Calculated properties

Compound & Space group & Functional & Free-carrier plasma frequency [eV] & Square root of the mean-square Fermi velocity [×10⁵ m/s] & ρλ [×10⁻¹⁶ Ω m²] & Lowest plasma frequency ωp [eV] & Highest plasma frequency ωp in any direction [eV] & Resistivity scaling figure of merit ρλ for the best axis [×10⁻¹⁶ Ω m²] \\
\hline
Zn2Au8Cu & C2/m & r2SCAN & 7.46 & 11.5 & 10.6 & 7.22 & 7.68 & 9.98 \\
La8FeSn2 & C2/m & r2SCAN & 1.93 & 2.30 & 33.5 & 1.62 & 2.23 & 27.2 \\
Mg3Sr2 & Cmce & r2SCAN & 3.51 & 4.60 & 20.3 & 2.79 & 3.88 & 17.6 \\
SrRuOsP2 & I-4m2 & r2SCAN & 3.73 & 5.51 & 20.4 & 3.30 & 3.93 & 18.9 \\